When Na$_{3}$ThP$_{3}$O$_{11}$ (P-1) is calculated with r2SCAN, the energy above hull is 0.0 meV/atom, the cohesive energy is 5.58 eV/atom, the density is 4.17 g/cm³ and the formation energy with spin-orbit coupling is -2.768 eV/atom.

When CsKGeSeS2 (C2/m) is calculated with r2SCAN+rVV10, the energy above hull is 0.0 meV/atom, the cohesive energy is 3.54 eV/atom and the density is 3.43 g/cm³.

When Ba$_{6}$Sb$_{2}$N (Cmce) is calculated with r2SCAN+rVV10, the energy above hull is 33 meV/atom, the cohesive energy is 3.61 eV/atom, the density is 4.91 g/cm³ and the formation energy with spin-orbit coupling is -0.971 eV/atom.

When bismuth cadmium niobium oxide (Bi$_{6}$CdNb$_{3}$O$_{18}$) (P1) is calculated with r2SCAN, the energy above hull is 24 meV/atom, the cohesive energy is 4.94 eV/atom, the density is 7.97 g/cm³ and the formation energy with spin-orbit coupling is -1.799 eV/atom.

When Na2OsCdH6 (P-3m1) is calculated with r2SCAN, the energy above hull is 33 meV/atom, the cohesive energy is 2.76 eV/atom, the density is 4.51 g/cm³ and the formation energy with spin-orbit coupling is -0.220 eV/atom.

When gadolinium hydride (GdH$_{3}$) (P6$_{3}$/mmc) is calculated with r2SCAN, the energy above hull is 6 meV/atom, the cohesive energy is 3.42 eV/atom and the density is 6.63 g/cm³. Experimentally, GdH3 (hexagonal) has a density of 6.57 g/cm³.

We ran r2SCAN on cesium rubidium molybdenum oxide (CsRbMoO$_{4}$) (P2$_{1}$/m) and found that its energy above hull is 26 meV/atom, its cohesive energy is 4.89 eV/atom and its density is 4.17 g/cm³.

We ran r2SCAN+U on CuTi$_{3}$Sn$_{2}$P$_{6}$O$_{24}$ (P1) and found that its energy above hull is 39 meV/atom, its density is 3.61 g/cm³ and its formation energy with spin-orbit coupling is -2.522 eV/atom.